DFT results

formula  symmetry  theory  result
Cu2Au5Al  Pbam, No. 55  r2SCAN  cell volume V (16 atoms) 250.4 Å³
CdPbHg6Se8  Pm, No. 6  PET-OMat-S (machine-learned potential)  volume of the conventional unit cell 509.8 Å³; number of formula units Z 1; volume per atom 31.86 Å³
YRu2Ge2  I4/mmm, No. 139  HSE06  cell volume V (10 atoms) 175.2 Å³; volume per atom 17.52 Å³
Li4CaN2  I4_1/amd, No. 141  PBEsol  unit cell volume (Z = 4) 353.7 Å³
NbAl2  P6_422, No. 181  PBEsol  volume of the conventional unit cell 149.4 Å³; number of formula units Z 3
Rb6OSe2  P-3m1, No. 164  PBEsol  unit-cell volume (Z = 1) 289.6 Å³
MgRu4Sn3  I4/mmm, No. 139  r2SCAN  unit cell volume 255.0 Å³; number of atoms in the cell 16
NiNbAl2  P4/mmm, No. 123  r2SCAN  volume of the conventional unit cell 57.36 Å³; number of atoms in the cell 4; volume per atom 14.34 Å³
Ti2RhIn  P4/mmm, No. 123  r2SCAN  unit-cell volume (4 atoms) 68.16 Å³
Na2TlAsSe4  I-42m, No. 121  PET-OMat-S (machine-learned potential)  unit-cell volume (Z = 2) 489.3 Å³; volume per atom 30.58 Å³
ZrO2  P4_2/nmc, No. 137  SevenNet-0 (machine-learned potential)  unit-cell volume 70.50 Å³; number of atoms in the cell 6
Cs2Zn2SbP  Pmma, No. 51  PET-OMAD-S (machine-learned potential)  unit cell volume 375.0 Å³; number of atoms in the cell 12; volume per atom 31.25 Å³
LiIrSn  Cmcm, No. 63  r2SCAN  conventional cell volume (Z = 4) 215.5 Å³; volume per atom 17.96 Å³
VGe2  P6_222, No. 180  r2SCAN  unit-cell volume 130.0 Å³; number of atoms in the cell 9
Ni2GeTe  P3m1, No. 156  r2SCAN  cell volume V 73.96 Å³; number of formula units Z 1
YSc2InN4  Pmmm, No. 47  r2SCAN  unit cell volume (Z = 1) 100.5 Å³
NpCl3  P6_3/m, No. 176  r2SCAN  unit cell volume 205.0 Å³; number of atoms in the cell 8
La2NiGeP  P6_3/mmc, No. 194  r2SCAN  volume of the unit cell (Z = 2) 238.8 Å³
CuFe7Zr8F48  C2/m, No. 12  r2SCAN+U  unit cell volume 2065 Å³; number of atoms in the cell 128
PbBiAsO5  P-1  HISS  cell volume V (Z = 2) 264.7 Å³
CoFe  R-3m, No. 166  MEAM (force field)  unit cell volume (hexagonal axes, Z = 3) 69.41 Å³; volume per atom 11.57 Å³
Sc3InO  Pm-3m, No. 221  PBEsol  cell volume (Z = 1) 85.02 Å³
LuAg4  I4/m, No. 87  r2SCAN  unit-cell volume (10 atoms) 186.4 Å³
Na2ZnSiS4  I-4, No. 82  HSE06  cell volume V (16 atoms) 359.4 Å³